DFT results

Calculations on p-type carriers in 2H-MoS2 with HSE06+SOC yield a Seebeck coefficient at 300 K and a carrier concentration of 1e+18 cm⁻³ of 446 μV K⁻¹, a Seebeck coefficient at 300 K and a carrier concentration of 1e+19 cm⁻³ of 251 μV K⁻¹, a Seebeck coefficient at 300 K and a carrier concentration of 1e+20 cm⁻³ of 91 μV K⁻¹ and a Seebeck coefficient at 300 K and a carrier concentration of 1e+21 cm⁻³ of 22 μV K⁻¹. Calculations on holes in Na2PtF6 (P321) with r2SCAN+SOC (remark: The holes are so heavy that they may hop rather than move in bands, which the calculation assumes) yield a Seebeck coefficient at 300 K and a carrier concentration of 1e+18 cm⁻³ of 803 μV K⁻¹, a Seebeck coefficient at 300 K and a carrier concentration of 1e+19 cm⁻³ of 605 μV K⁻¹, a Seebeck coefficient at 300 K and a carrier concentration of 1e+20 cm⁻³ of 406 μV K⁻¹ and a Seebeck coefficient at 300 K and a carrier concentration of 1e+21 cm⁻³ of 200 μV K⁻¹. Calculations on mobile electrons in SiOF2 (Pnna) with HSE06+SOC yield a Seebeck coefficient at 300 K and a carrier concentration of 1e+18 cm⁻³ of -431 μV K⁻¹, a Seebeck coefficient at 300 K and a carrier concentration of 1e+19 cm⁻³ of -236 μV K⁻¹ and a Seebeck coefficient at 300 K and a carrier concentration of 1e+20 cm⁻³ of -79 μV K⁻¹. With r2SCAN+SOC, we obtain for electrons in BaTiO3 (P21/m) a Seebeck coefficient at 300 K and a carrier concentration of 1e+18 cm⁻³ of -678 μV K⁻¹, a Seebeck coefficient at 300 K and a carrier concentration of 1e+19 cm⁻³ of -479 μV K⁻¹, a Seebeck coefficient at 300 K and a carrier concentration of 1e+20 cm⁻³ of -284 μV K⁻¹ and a Seebeck coefficient at 300 K and a carrier concentration of 1e+21 cm⁻³ of -108 μV K⁻¹.